{"formula": "Ba₃Al₂Ge₃", "sg": "Cmcm, orthorhombic", "xc": "r²SCAN", "unit cell volume (32 atoms) [Å³]": 928.3}
{"formula": "OsO₂F", "sg": "Imma, orthorhombic", "xc": "r²SCAN", "unit cell volume (Z = 4) [Å³]": 209.8}
{"formula": "ZnHfN₂", "sg": "I4̄2d, tetragonal", "xc": "r²SCAN", "unit cell volume [Å³]": 214.8, "number of formula units Z": 4, "volume per atom [Å³]": 13.43}
{"formula": "La₄O₄SeS", "sg": "P3̄m1, trigonal", "xc": "r²SCAN", "unit cell volume (10 atoms) [Å³]": 203.3}
{"formula": "Cd₃HgSb₄As₃P", "sg": "R3m, rhombohedral", "xc": "r²SCAN", "unit cell volume (hexagonal axes) [Å³]": 904.2, "number of atoms in the cell": 36}
{"formula": "Fe₂Ni₃Cu", "sg": "P4/mmm, tetragonal", "xc": "SevenNet-0 (machine-learned potential)", "unit cell volume (6 atoms) [Å³]": 68.58}
{"formula": "KGe₃N₃", "sg": "C2/m, monoclinic", "xc": "r²SCAN", "unit cell volume [Å³]": 467.3, "number of atoms in the cell": 28, "volume per atom [Å³]": 16.69}
{"formula": "Ti₄SiC₂S", "sg": "P6̄m2, hexagonal", "xc": "PET-OMat-S (machine-learned potential)", "unit cell volume [Å³]": 102.1, "number of atoms in the cell": 8}
{"formula": "PtFe", "sg": "Pmma, orthorhombic", "xc": "PET-OMat-S (machine-learned potential)", "unit cell volume [Å³]": 51.72, "number of formula units Z": 2}
{"formula": "LaScO3", "sg": "P21/m", "xc": "MACE-MPA-0 (machine-learned potential)", "unit cell volume [Å³]": 162.7, "number of atoms in the cell": 10}
{"formula": "Ga4AlAs2Sb3", "sg": "Imm2", "xc": "PBEsol", "unit cell volume (20 atoms) [Å³]": 523.0}
{"formula": "Ag₂Cu₃Al₅", "sg": "C2/m, monoclinic", "xc": "PET-OMat-S (machine-learned potential)", "unit cell volume [Å³]": 310.1, "number of atoms in the cell": 20, "volume per atom [Å³]": 15.50}
{"formula": "Li3SbS4", "sg": "P-43m", "xc": "MACE-MPA-0+D3(BJ) (machine-learned potential)", "unit cell volume [Å³]": 214.9, "number of formula units Z": 1}
{"formula": "Be₂(BO₃)(HF₂)", "sg": "C2, monoclinic", "xc": "HSE06", "unit cell volume [Å³]": 192.1, "number of formula units Z": 2}
{"formula": "TiTaBi₂", "sg": "P2₁/m, monoclinic", "xc": "r2SCAN+rVV10", "unit cell volume [Å³]": 181.8, "number of formula units Z": 2}
{"formula": "ScMoN₂", "sg": "Pmm2, orthorhombic", "xc": "r²SCAN", "unit cell volume [Å³]": 42.93, "number of formula units Z": 1}
{"formula": "IrAuAg₂", "sg": "Pmm2, orthorhombic", "xc": "PBE", "unit cell volume [Å³]": 67.35, "number of atoms in the cell": 4}
{"formula": "CdSnPAs", "sg": "R3m, rhombohedral", "xc": "r2SCAN-L", "unit cell volume (hexagonal axes) [Å³]": 329.0, "number of formula units Z": 3, "volume per atom [Å³]": 27.42}
{"formula": "Zn2(BO3)(OH)", "sg": "P21", "xc": "r2SCAN+rVV10", "unit cell volume (16 atoms) [Å³]": 177.9, "volume per atom [Å³]": 11.12}
{"formula": "C11H11Cl4N3OPd", "sg": "P-1", "xc": "r2SCAN+rVV10", "unit cell volume (Z = 2) [Å³]": 695.6}
{"formula": "Li2Cu", "sg": "I4/mmm", "xc": "r2SCAN+D3(BJ)", "unit cell volume [Å³]": 82.55, "number of atoms in the cell": 6}
{"formula": "ZrTeHI", "sg": "R3m", "xc": "r2SCAN+D3(BJ)", "unit cell volume (hexagonal axes, Z = 3) [Å³]": 275.2}
{"formula": "Pb₂SnTiO₆", "sg": "P4mm, tetragonal", "xc": "PBE", "unit cell volume (10 atoms) [Å³]": 138.4}
{"formula": "W₃Ni₂N", "sg": "P4₁32, cubic", "xc": "r²SCAN", "unit cell volume (Z = 4) [Å³]": 290.4}